Computed values

SiSeS (space group P21/c), interstitial H / DD-RSH-CAM / trap level Et − Ev (-/+) 2.44 eV / trap depth Ec − Et (-/+) 1.97 eV
Cu2 Ge2 Y1 (116) surface (space group I4/mmm) / DFT-r2SCAN / WF 4.0 eV
Sm3Si6N11 (space group P4bm) / DFT-r2SCAN / average vibrational frequency of the samarium atoms 132 cm-1 / average vibrational frequency of the silicon atoms 542 cm-1 / average vibrational frequency of the nitrogen atoms 609 cm-1
C13H8Br3CuN2O (space group Pc) / r2SCAN+rVV10 / number of electrons in occupied 2p states per C atom 2.6 / occupied C 2p band center relative to the valence band maximum -6.14 eV / number of electrons in occupied 2p states per O atom 3.9 / occupied O 2p band center relative to the valence band maximum -6.91 eV / number of electrons in occupied 4p states per Br atom 5.2 / occupied Br 4p band center relative to the valence band maximum -3.64 eV